compound & space group & case & method & remark & result & lab value \\
\hline
RbLaSeS & R3m & - & r2SCAN+rVV10 & - & calculated minimum direct band gap 2.96 eV & - \\
Li2KCsO2 & Cm, monoclinic & using the CsKIn2O2 cell parameters & PBEsol & - & lowest optical-branch frequency at the BZ center (negative for an imaginary mode) 53.15 1/cm & - \\
SnMgBa2Se5 & Cmc21, orthorhombic & - & r2SCAN+rVV10 & - & Ba 5p electron count per atom (filled states) 6.0; centroid of the occupied Ba 5p PDOS (E_VBM = 0) -12.20 eV; Sn 5s electron count per atom (filled states) 1.3; centroid of the occupied Sn 5s PDOS (E_VBM = 0) -8.22 eV; Sn 5p electron count per atom (filled states) 2.1; Se 4p electron count per atom (filled states) 5.0 & - \\
GaKP2O7 & P21/c, monoclinic & - & r2SCAN & - & crystallographic density D_x 3.32 g cm⁻³ & - \\
Au5PdMg4 & C2/m, monoclinic & - & r2SCAN & - & mean Mg Bader volume 5.6 Å3; mean Pd Bader volume 21.8 Å3; mean Au Bader volume 25.3 Å3 & - \\
AlCo5MoTa & Amm2, orthorhombic & neutral Co on the Mo site, 32-site supercell & HSE06 & doubtful: the cells may be in different spin or electronic states, so their differences needn't come from the stated change & DOS near E_F (about ±0.4 eV) 0.380 states/eV per atom; spin polarization ratio near the Fermi energy 10.82 %; net spin magnetization integrated over the cell 31.82 μB & - \\
Bi3La2Sr4O2 & I4/mmm, tetragonal & - & r2SCAN+rVV10 & - & mean net atomic charge of Sr from Bader analysis 1.39 e; mean net atomic charge of La from Bader analysis 1.60 e; mean net atomic charge of Bi from Bader analysis -1.93 e; mean net atomic charge of O from Bader analysis -1.48 e & - \\
Sn2OF2 & C2/m, monoclinic & conduction electrons & r2SCAN+SOC & - & S (300 K, doping 1e+18 cm⁻³) -480 μV/K; S (300 K, doping 1e+19 cm⁻³) -285 μV/K; S (300 K, doping 1e+20 cm⁻³) -125 μV/K; S (300 K, doping 1e+21 cm⁻³) -56 μV/K & - \\
VLa6N & P-1, triclinic & - & r2SCAN & - & ΔH_f -0.28 eV/atom & - \\
AuCsTe & - & (001) slab, ~14 Å thick, outermost Cs replaced by Na & r2SCAN & - & CBM depth below vacuum 3.32 eV & - \\
ZnBaGeSe4 & Ama2, orthorhombic & absolute temperature 600 K & r2SCAN+rVV10 & - & cubic anharmonic force as a percentage of the harmonic force at classical thermal displacements 27; four-phonon percentage of the total scattering rate of heat-carrying phonons 13; off-diagonal contribution to lattice thermal conductivity in percent 13 & - \\
AlCuIrNb & P42/mmc, tetragonal & - & PBEsol+DMFT & - & largest screened d-shell local moment in the paramagnetic phase 0.137 μB; max. instantaneous d moment 1.713 μB; quasi-particle mass in units of the bare band mass 1.084 & - \\
In3Nb4Ta2C3 & C2/c, monoclinic & - & r2SCAN & - & ΔH_f -0.51 eV/atom & - \\
InSb & R-3m, rhombohedral & - & HSE06 & - & calculated band gap 0.00 eV & InSb (zincblende, F-43m): band gap 0.18 eV (298 K) \\
PtPd8Ca2Sr & R-3m, rhombohedral & - & r2SCAN & - & Sr 4d contribution to N(E_F) in states per eV per Sr atom 0.21; Ca 3d contribution to N(E_F) in states per eV per Ca atom 0.097; Pd 4d contribution to N(E_F) in states per eV per Pd atom 0.72; Pt 5d contribution to N(E_F) in states per eV per Pt atom 0.96 & - \\
hexagonal perovskite Ta4Ba5O15 & - & Cs-on-Ba substitution (site 1 of 3), on 1 of 5 sublattice sites & HSE06 & doubtful: the k-mesh, or the interpolation on it, may be too coarse & calculated widest band gap in the vicinity of the Fermi level 4.199 eV & undoped Ta4Ba5O15 (layered perovskite type, P-3m1): band gap 3.9 eV (powder) \\
In2Te3 & C2/m & - & r2SCAN+rVV10 & - & real permittivity ε′ at 633 nm 16; ε_2 at 633 nm 8.7 & - \\
Sn7La3 & Cmmm, orthorhombic & - & r2SCAN & - & mean vibrational wavenumber of the La sublattice 102 1/cm; mean vibrational wavenumber of the Sn sublattice 88 1/cm & - \\
Ni3Pt2Co2 & C2/m, monoclinic & +2.4% axial strain along [010] at fixed cross-section & PBEsol & - & DOS near E_F (about ±0.2 eV) 1.095 states/eV per atom; spin polarization ratio near the Fermi energy -69.65 %; largest atomic spin magnetic moment 1.842 μB; ΔE vs. the undeformed cell 6.720 meV per atom; uniaxial tensile stress (negative in compression) 7.311 GPa & - \\
AlLa3S6 & Cmc21, orthorhombic & - & r2SCAN+rVV10 shifted to the HSE06 gap & - & refractive index for 589 nm light polarised parallel to the a-axis 2.48; n_b(589 nm) 2.44; index of refraction along c at a wavelength of 589 nm 2.49 & - \\
CrTe2 & C2/m & - & rev-vdW-DF2 & - & crystallographic density D_x 6.748 g cm⁻³; average nearest-neighbour interatomic distance 2.683 angstrom; lattice parameter along the a axis 6.565 angstrom; lattice parameter b 3.795 angstrom; lattice constant c 6.069 angstrom; angle β between the conventional lattice vectors a and c 90.17 degrees & - \\
CrMo6Nb & Amm2, orthorhombic & - & r2SCAN & - & logarithmic volume derivative of the magnetic moment 6.22; hydrostatic bulk modulus 241 GPa & - \\
NiCaSi2 & Cmcm, orthorhombic & - & HISS & - & incompressibility 105 GPa & - \\
Pd5RhMg6 & Cmmm, orthorhombic & - & r2SCAN & - & elastic constant C11 176 GPa; elastic constant C12 46.6 GPa; elastic constant C13 102 GPa; elastic constant C22 175 GPa; elastic constant C23 103 GPa; elastic constant C33 122 GPa & - \\